r2SCAN+rVV10 and r2SCAN run on monoclinic Ca6TeSe5 (C2/m, no. 12) finished: hole Fröhlich coupling constant = 1.58, hole polaron binding energy = 51 meV, effective mass of the hole polaron = 0.80 m₀, mean longitudinal optical phonon energy = 32 meV
r²SCAN run on monoclinic zirconium phosphate sulfate (Cc, no. 9) finished: hole Fröhlich coupling constant = 8.73, mean longitudinal optical phonon energy = 81 meV
r²SCAN run on monoclinic sodium thiosulfate (P2_1/c, no. 14) finished: hole Fröhlich coupling constant = 15.5, mean longitudinal optical phonon energy = 39 meV
r2SCAN+rVV10 and r2SCAN run on CH3LaO7S (P43) finished: hole Fröhlich coupling constant = 9.09, mean longitudinal optical phonon energy = 49 meV
r2SCAN+rVV10 and r2SCAN run on monoclinic Sr4Te3S (P2/c, no. 13) finished: hole Fröhlich coupling constant = 1.85, hole polaron binding energy = 44 meV, effective mass of the hole polaron = 0.71 m₀, mean longitudinal optical phonon energy = 23 meV
r2SCAN+rVV10 and r2SCAN run on monoclinic PtGeSe4 (C2/m, no. 12) finished: hole Fröhlich coupling constant = 0.430, hole polaron binding energy = 10 meV, mean longitudinal optical phonon energy = 23 meV
r2SCAN+rVV10 and r2SCAN run on Sb2Te3 (P-3m1) finished: hole Fröhlich coupling constant = 0.270, hole polaron binding energy = 4.4 meV, effective mass of the hole polaron = 0.18 m₀, mean longitudinal optical phonon energy = 16 meV
r2SCAN+rVV10 and r2SCAN run on tetragonal LiUO2(PO4)·4H2O (P4/n, no. 85) finished: hole Fröhlich coupling constant = 11.7, mean longitudinal optical phonon energy = 60 meV